| crystal | space group | case | theory | remark | result | measured |
|---|---|---|---|---|---|---|
| Cs3RbF4 | Pm-3m, no. 221 | - | DFT (PBEsol) | - | ρ 4.562 g/cm^3; mean nearest-neighbor separation 2.943 Å; lattice parameter a 5.886 Å; average nearest-neighbor distance around Cs (CN = 6) 2.943 Å; average nearest-neighbor distance around Rb (CN = 6) 2.943 Å | - |
| Li2CuN | C2/m | - | hybrid DFT (HSE06) | - | E_form -0.29 eV atom⁻¹ | - |
| RbHgAs | P6_3/mmc, no. 194 | - | r²SCAN+rVV10 | - | magnetic moment 0.00 μB per atom | - |
| NbMo5 | Cmmm, no. 65 | wavelength: 633, thickness: 10 | DFT (r2SCAN) | - | lowest principal plasma energy 6.91 eV; ratio of the two largest principal plasma energies (smaller/larger) 1; optical reflectance for 633 nm light 62 %; plasmonic quality factor −ε_1/ε_2 at 633 nm 0.08; lightness in CIE L*a*b* colour space 83; a* (CIE 1976 L*a*b*) 0.00 | - |
| RbNi2CoO6 | P-31m | - | r²SCAN+U | - | E_form -1.15 eV atom⁻¹ | - |
| ThB12 | Fm-3m, no. 225 | - | DFT (r2SCAN) | - | shear modulus 219.2 GPa; Young's modulus E 501 GPa | - |
| cubic K3Bi | Fm-3m | at 1.5 GPa | DFT (r2SCAN) | - | lattice parameter a 8.347 Å; ρ 3.726 g/cm^3; mean nearest-neighbor separation 3.614 Å; minimum distance from K to its nearest neighbors 3.614 Å; longest K bond length in the first coordination shell 3.614 Å; relative change in volume ΔV/V_0 -8.761 % | K3Bi (HT, BiF3 type, Fm-3m) at ambient pressure: a = 8.805 Å (phase stable above 673 K); K3Bi (hexagonal, P63/mmc) at ambient pressure: density 2.98 g/cm³ (calculated density) |
| InAl | Fd-3m, no. 227 | - | DFT (PBEsol) | - | lowest zone-centre optic mode frequency (negative when imaginary) 99.90 1/cm | - |
| zinc-blende AlP | F-43m | at 3 GPa | DFT (PBEsol) | without LO-TO splitting | top zone-centre optical mode 452 1/cm | AlP (zincblende, F-43m) at ambient pressure: zone-centre TO phonon 439.4 cm⁻¹ (single crystal) |
| AuAlGeS4 | I-4, no. 82 | - | r²SCAN+rVV10 | - | volume 21.2 Å3/atom | - |
| fcc Cu | - | - | AM05 | - | DOS within ~0.4 eV of E_F 0.319 states/eV per atom | - |
| CaIF | P4/nmm, no. 129 | - | rev-vdW-DF2 | - | volume 24.0 Å3/atom | - |
| orthorhombic perovskite CeMnO3 | - | - | r²SCAN+U | - | ρ 6.55 g/cm^3; electronic DOS g(E_F) 0.459 per eV per atom | - |
| Sr2MnInO5 | Ima2, no. 46 | - | DFT (r2SCAN) | - | E_form -2.49 eV atom⁻¹ | - |
| ErGa2 | Imma, no. 74 | - | a learned potential, quasi-harmonic to first order, on a structure that the potential relaxed and DFT didn't | - | α_c (300 K, MLIP) 13.6 10⁻⁶/K | - |
| TaWC2 | P-6m2 | - | DFT (r2SCAN) | - | DOS within ~0.2 eV of E_F 0.406 states/eV per atom | - |
| double perovskite Ba2CdWO6 | - | - | DFT (r2SCAN) | - | bulk elastic modulus 134 GPa | - |
| BiBr | C2/m, no. 12 | - | r²SCAN+rVV10 | - | ρ 6.91 g/cm^3; energy relative to competing phases 15 meV atom⁻¹; E_coh per atom 2.52 eV atom⁻¹ | - |
| NaCuSe | P6_3/mmc, no. 194 | - | r²SCAN+rVV10 | - | E_form -0.72 eV atom⁻¹ | - |
| Ba(OH)F·H2O | Pm, no. 6 | without spin polarization | r²SCAN+rVV10 | - | ρ 4.56 g/cm^3; E_coh per atom 4.30 eV atom⁻¹ | - |
| (10-12) ScIr2 surface | P6_3/mmc, no. 194 | - | RPBE | - | E_ads(C) from RPBE 1.56 eV | - |
| MgHg3Zn2S6 | P3m1, no. 156 | - | DFT (PBE) | - | calculated largest gap near E_F 0.355 eV; calculated occupied-unoccupied gap 0.355 eV | - |
| TaMnB2 | Amm2, no. 38 | biaxially strained by -0.75% in the (010) plane | DFT (PBEsol) | - | volume 9.6 Å3/atom | - |
| CeThO4 | P4/mmm | - | the Bethe-Salpeter equation (on r²SCAN's bands) | - | Bethe-Salpeter binding energy E_b of the first singlet exciton 0.484 eV; first bright exciton energy above S_1 96 meV; total oscillator strength per unit volume of the lowest-energy bright exciton 0.59 per nm³; first bright exciton's oscillator strength in its most strongly absorbed polarisation 0.9 per nm³; singlet–triplet energy gap ΔE_ST 14.2 meV | - |
| B2H5Cl | P21 | - | r²SCAN+D4 | - | lattice energy (E_latt) 27.1 kJ/mol | - |
| Bi4Al3I13 | Pm, no. 6 | - | r²SCAN+D4 | - | calculated bandgap 1.58 eV | - |
| NbTaW2 | Cmm2, no. 35 | - | DFT (r2SCAN) | - | DOS within ~0.2 eV of E_F 0.663 states/eV per atom; average v_F 5.889 10⁵ m/s; Voigt–Reuss–Hill shear modulus 87.65 GPa; E_VRH 235.0 GPa; intraband plasma frequency ω_p (isotropic average) 7.053 eV; ρ_0λ averaged over transport directions 7.296 10⁻¹⁶ Ω m² | - |
| Pa3Ni20B6 | Fm-3m, no. 225 | - | DFT (r2SCAN) | - | ρ 10.30 g/cm^3; energy relative to competing phases 5 meV atom⁻¹; E_coh per atom 5.54 eV atom⁻¹; electronic DOS g(E_F) 0.61 per eV per atom | - |
| LiGaGe | P6_3mc, no. 186 | - | DFT (LDA) | - | E_form -0.33 eV atom⁻¹ | - |
| ThIr3P | I4mm | - | PBEsol with the coupling to phonons | - | electronic specific heat coefficient γ 11.50 mJ/(mol K²) | - |
| half-Heusler ScNiSb | F-43m, no. 216 | biaxially strained by +1% in the (111) plane | AM05 | doubtful: the gap is so narrow that the bands may be inverted | hole eff. mass (directional harmonic avg.) 0.351 m_0 | - |
| MnCrRh2O6 | P1 | start: r²SCAN | G0W0@r²SCAN | - | splitting between majority- and minority-spin conduction band minima in r²SCAN-based G0W0 0.00 eV; VBM spin splitting from G0W0 with an r2SCAN starting point 0.00 eV | - |